DFT results

Formula & Space group & Theory & Result \\
\hline
ZnNiSe2 & Pmm2 & DFT-r2SCAN & unit cell volume (Z = 1) 86.32 Å³ \\
ScNbFe3Ni & R3m & DFT-r2SCAN & unit cell volume (hexagonal axes) 247.9 Å³; number of atoms in the cell 18; volume per atom 13.77 Å³ \\
Ba₂AlF₇ & #129 & DFT-r2SCAN & volume of the conventional unit cell 307.6 Å³; number of formula units Z 2 \\
Y₃Pd₅Ga₆ & #59 & DFT-r2SCAN & cell volume V (Z = 2) 501.8 Å³; volume per atom 17.92 Å³ \\
α-dimagnesium silicate & - & DFT-r2SCAN & volume of the conventional unit cell 287.6 Å³; number of formula units Z 4 \\
TiMo3 & Fm-3m & DFT (LDA) & cell volume V 238.0 Å³; number of atoms in the cell 16 \\
InAl₃Sb₄ & #156 & DFT-r2SCAN & conventional cell volume (8 atoms) 246.5 Å³ \\
In₃V₃N₈ & #6 & MACE-MPA-0 (machine-learned potential) & unit-cell volume (Z = 1) 209.1 Å³ \\
NaAlCrO₄ & #198 & PBE+U & volume of the conventional unit cell 449.4 Å³; number of formula units Z 4 \\
germanium disulphide & #4 & DFT-r2SCAN & volume of the conventional unit cell 304.1 Å³; number of formula units Z 4; volume per atom 25.34 Å³ \\
CsBa₂I₅ & #14 & r²SCAN+rVV10 & cell volume V (32 atoms) 1436 Å³; volume per atom 44.89 Å³ \\
Ca2PtAu3 & R-3m & DFT-HSE06 & conventional cell volume (hexagonal axes, 18 atoms) 371.1 Å³; volume per atom 20.62 Å³ \\